DFT results

Within r2SCAN meta-GGA, 151Eu Mössbauer spectroscopy of cubic Eu$_{3}$Ni$_{4}$Ga$_{4}$ (I$\bar{4}$3m) is found to have an isomer shift against EuF3 (Eu) of -6.8 mm/s, a quadrupole coupling (Eu) of -32.36 mm/s and a field gradient Vzz (Eu) of -25.7 ×10²¹ V/m².
Within r2SCAN+rVV10, the 151Eu Mössbauer spectrum of CsEuSiS4 (P212121) is found to have an isomer shift against EuF3 (Eu) of -3.1 mm/s.
151Eu Mössbauer spectroscopy of orthorhombic Eu(TeO$_{3}$)Br (Pnma) was studied in r2SCAN meta-GGA, where its isomer shift against EuF3 (Eu) equals 1.1 mm/s.